Simulation summary

RhCo<sub>3</sub>Ag<sub>3</sub>Pt in P-4m2, no. 115 by MACE-MPA-0 (machine-learned potential) -> unit cell volume 117.4 Å³, number of atoms in the cell 8
Ca<sub>4</sub>Ga<sub>5</sub>As in R-3m, no. 166 by DFT-r2SCAN -> unit cell volume (hexagonal axes) 795.3 Å³, number of formula units Z 3, volume per atom 26.51 Å³
LaNiGa2 in Cmmm by PET-OMAD-S (machine-learned potential) -> unit cell volume (16 atoms) 306.3 Å³
Y<sub>3</sub>MgC<sub>4</sub> in Immm, no. 71 by DFT-r2SCAN -> unit cell volume (16 atoms) 236.0 Å³
B2 TlCl by DFT-PBEsol -> unit cell volume 53.54 Å³, number of formula units Z 1, volume per atom 26.77 Å³
S in Pm-3m by DFT (LDA) -> unit cell volume 16.21 Å³, number of atoms in the cell 1, volume per atom 16.21 Å³
Co<sub>2</sub>NiPt<sub>3</sub> in C2/m, no. 12 by DFT-r2SCAN -> unit cell volume (24 atoms) 323.0 Å³, volume per atom 13.46 Å³
V<sub>2</sub>O<sub>5</sub> in P4/n, no. 85 by DFT-HSE06 -> unit cell volume 195.6 Å³, number of formula units Z 2, volume per atom 13.97 Å³